First-principles data

| compound | space group | functional | result |
|---|---|---|---|
| LiAg4F5 | I4/m | DFT (PBEsol) | unit cell volume 247.8 Å³; number of formula units Z 2 |
| Sc₂TaNbN₄O₂ | Pm | HSE06 hybrid DFT | unit cell volume 120.2 Å³; number of formula units Z 1 |
| YSn₂ | P6/mmm | BLYP | unit cell volume (3 atoms) 87.49 Å³ |
| Fr3Cs3H2F4 | C2/m | r2SCAN meta-GGA | unit cell volume 711.7 Å³; number of formula units Z 2; volume per atom 29.65 Å³ |
| CsHg₂UI₆ | R3̄ | r2SCAN+U | unit cell volume (hexagonal axes) 1507 Å³; number of formula units Z 3; volume per atom 50.24 Å³ |
| MgHgSn₂P₄ | I4̄ | r2SCAN meta-GGA | unit cell volume 403.3 Å³; number of formula units Z 2; volume per atom 25.21 Å³ |
| La₂AgAu | R3̄m | r2SCAN meta-GGA | unit cell volume (hexagonal axes, 12 atoms) 367.2 Å³ |
| CuHgSBr | Pmma | DFT-LDA | unit cell volume 356.0 Å³; number of atoms in the cell 16; volume per atom 22.25 Å³ |